DFT results

formula & symmetry & theory & result \\
\hline
Ge2 O7 Sr3 & I4/mmm & rigid-ion Morse (force field) & cell volume 296.6 Å³; number of formula units Z 2 \\
La5Co3Al2 & I213 & PBE & cell volume 941.6 Å³; number of formula units Z 4 \\
Ag1 Rh1 & P4/mmm & PBEsol & cell volume 30.11 Å³; number of formula units Z 1 \\
Cu1 Ir7 & Fm$\bar{3}$m & r2SCAN & cell volume 447.4 Å³; number of atoms in the cell 32 \\